## RbTa3O6(TeO3)2 in No. 57
r2SCAN results
r2SCAN E_g w/o SOC: 3.40 eV

## zinc blende AgI
r2SCAN+rVV10 results
theoretical lowest direct bandgap: 1.75 eV
lab value: band gap = 2.8 eV (zincblende)

## NiZr6N3 in P21/m
r2SCAN results
ρλ product along the least favorable axis: 48.6 ×10⁻¹⁶ Ω m²

## Na4Pu3HfTe8 in R-3m
r2SCAN+rVV10 results
N(E_F): 0.53 per eV per atom

## CuAu(101)/K-terminated KMgF3(001) stack
r2SCAN+rVV10 results
remark: this method failed a lab check: a work of adhesion's change between two substrates
work of separation: 0.33 J m-2
work of adhesion (lesser of the work of separation and twice the metal surface energy): 0.33 J m-2
Young's contact angle: 140 °

## AgGaTeS in No. 9, hole-type charge carriers
r2SCAN with spin–orbit coupling results
remark: The undoped crystal's own electrons and holes change the coefficient by 10 μV/K or more up to 10¹⁸ per cm³ at 900 K, and the second set's often at heavier doping and lower temperature too. Those values hang on the gap, and on giving electrons and holes the same relaxation time. r2SCAN usually makes a gap too narrow. HSE06 gives these bands a gap of 1.58 eV
absolute Seebeck coefficient S(T = 600 K) at doping level N = 1e+18 cm⁻³: 556 μV/K
absolute Seebeck coefficient S(T = 600 K) at doping level N = 1e+19 cm⁻³: 363 μV/K
absolute Seebeck coefficient S(T = 600 K) at doping level N = 1e+20 cm⁻³: 205 μV/K
absolute Seebeck coefficient S(T = 600 K) at doping level N = 1e+21 cm⁻³: 113 μV/K

## monoclinic BiO2(100) covered by 4H SiC(11-20)
r2SCAN+rVV10 results
work of separation: 2.41 J m-2
minimum interfacial distance: 1.62 Å
potential step due to the interface dipole: 0.64 eV

## AlInN2 in P-4m2
LDA results
remark: doubtful
⟨ε_∞⟩: 6.371
orientationally averaged refractive index in the long-wavelength limit: 2.524

## InVO4-V, cobalt incorporated on the indium sublattice (Co_In)
r2SCAN with HSE06 band edges results
remark: further charges may be stable
luminescence band width at 300 K for capture of a hole by the defect with charge -1: 0.48 eV

## Ca2AuGa3 in Fmmm
r2SCAN results
Au 5d orbital occupancy per atom: 9.7
DOS-weighted average of E − E_F over occupied Au 5d states: -4.78 eV
Ga 4s orbital occupancy per atom: 1.3
DOS-weighted average of E − E_F over occupied Ga 4s states: -6.39 eV
Ga 4p orbital occupancy per atom: 2.6
DOS-weighted average of E − E_F over occupied Ga 4p states: -2.45 eV

## Er2Fe14Co3 in No. 166, double counting: fixed, kelvin: 600
PBEsol+DMFT at 600 K with a fixed double counting, paramagnetic results
remark: 4f levels left out; 4f moments left out
DMFT gap in the paramagnetic phase: 0.0 eV
DMFT mass renormalization: 3.31
DMFT-calculated electronic heat capacity coefficient per f.u.: 429.9 mJ/(mol K²)
largest long-lived local moment along one axis in paramagnetic DMFT: 1.98 μ_B
maximum DMFT instantaneous local moment √⟨m_z²⟩: 2.48 μ_B

## CaCoO3 in No. 11
r2SCAN+U results
formation energy relative to the convex hull: 100 meV/atom
mass density: 4.90 g/cm3

## ZrCo6Ga6 in No. 71
r2SCAN results
average Bader volume per Zr atom: 14.2 Å³
average Bader volume per Co atom: 12.3 Å³
average Bader volume per Ga atom: 14.3 Å³

## AcPa9O20 in No. 2
r2SCAN results
theoretical band gap in the semiconducting spin channel: 4.48 eV

## As2Se3 in No. 2
r2SCAN+rVV10 results
single-crystal elastic constant C11: 45.4 GPa
single-crystal elastic constant C12: 18.2 GPa
single-crystal elastic constant C13: 3.4 GPa
single-crystal elastic constant C22: 25.6 GPa
single-crystal elastic constant C23: 6.0 GPa
single-crystal elastic constant C33: 28.5 GPa

## SiPN3 in Cc
r2SCAN results
maximum squared thickness-shear coupling factor: 2.2 %
maximum clamped-film piezoelectric constant e_31,f: 0.42 C/m²
(e_31,f²/ε)_max: 2.5 GPa

## PdPtCu3 in C2/m
r2SCAN results
ratio of absorption cross-section to particle volume for a small sphere suspended in water at wavelengths of 400 to 700 nm: 18 μm²/μm³
ratio of absorption cross-section to particle volume for a small sphere suspended in water at wavelengths of 700 to 1350 nm: 3.8 μm²/μm³

## monolayer ZrNCl on NiTe2
r2SCAN+rVV10 results
work of adhesion W_adh for rigid separation: 0.227 J m-2
interlayer distance: 3.52 Å
contact work function: 4.62 eV
change in E_vac after adding the 2D layer: 0.159 eV

## B2PN in No. 122
HSE06 results
V/N: 8.5 Å³/atom

## Fr2ZrW3O12 in No. 5, oxygen vacancy (V_O), site 4c at 0.13 0.69 0.69, in the growth that favours it most
r2SCAN with HSE06 band edges results
remark: further charges may be stable
defect formation energy at the valence band maximum (q = +2): -5.69 eV
defect formation energy at the valence band maximum (q = +1): -2.18 eV

## AuAs3Te4 in I4/mmm
r2SCAN+rVV10 results
plasma energy ħω_p: 8.64 eV
v_F,rms: 12.6 ×10⁵ m/s
ρλ: 8.89 ×10⁻¹⁶ Ω m²
plasma frequency along the direction where it is lowest: 6.67 eV
maximum plasma frequency: 9.47 eV
product of resistivity and electron mean free path along the most favourable axis: 7.69 ×10⁻¹⁶ Ω m²

## MgZnSiAl2 in No. 107, +3% uniaxial strain along [110]
PBEsol results
reflectance R at λ = 589 nm: 69.20 %
n(589 nm): 5.220
imaginary part of the refractive index at 589 nm: 5.394
n(193 nm): 0.295
imaginary part of the refractive index at 193 nm: 2.117

## KGa3Al2SnP6 in P3m1, temperature: 300
Boltzmann equation in the hybrid HSE06 results
average κ_L at 300 K (HSE06, BTE): 13.33 W m-1 K-1
phonon thermal conductivity κ_ph at 300 K in the direction of poorest heat conduction, calculated with HSE06: 2.24 W m-1 K-1
κ_lat anisotropy (most conductive over least conductive direction) at T = 300 K in HSE06: 8.4
mean relative phonon linewidth at 300 K (HSE06): 0.6 %
ratio of coherences' conductivity κ_C to total lattice thermal conductivity at 300 K (Boltzmann equation, HSE06): 0.59 %

## Ti2Ni2Ir2GaAl in P-4m2
r2SCAN results
Ga quadrupolar coupling constant C_Q (absolute value): 10.2 MHz
highest ν_NQR(Ga): 5.08 MHz
EFG tensor eigenvalue V_zz for Al: 0.57 ×10²¹ V/m²
η_Q(Al): 0.00
Al quadrupolar coupling constant C_Q (absolute value): 2.01 MHz
highest ν_NQR(Al): 0.604 MHz

## Al2Ge2O7 in No. 15, aluminum vacancy (V_Al), in the growth that favours it most
r2SCAN with HSE06 band edges results
remark: further charges may be stable
defect formation energy E^f for a mid-gap Fermi level: 5.34 eV

## TaNi2Pt in No. 119
r2SCAN results
bulk elastic modulus: 259 GPa

## Y2CuGa3 in Fmmm
r2SCAN results
heat of formation: -0.68 eV atom⁻¹

## Ti5Nb in No. 191
HSE06 results
Debye temperature from elastic constants: 445.9 K

## Ti2RhPtCu2Al2 in No. 115
r2SCAN results
EFG tensor eigenvalue V_zz for Al: -0.20 ×10²¹ V/m²
η_Q(Al): 0.75
Al quadrupolar coupling constant C_Q (absolute value): 0.707 MHz
highest ν_NQR(Al): 0.195 MHz

## FePSe in Pmn21
r2SCAN with spin–orbit coupling results
magnetocrystalline anisotropy constant: 0.14 MJ/m³
E_MAE: 0.039 meV per magnetic atom

## Ta2PdS6 in No. 12, hydrogen interstitial (H_i)
HSE06 results
(+/0) CTL above the VBM: 0.29 eV
(+/0) CTL below the CBM: 0.02 eV

## MgCdTe2 in Amm2, at 300 K
r2SCAN+rVV10 results
median v_g of heat-carrying phonons along the κ_max direction: 1.2 km/s
median τ_ph (heat carriers, highest-κ direction): 28 ps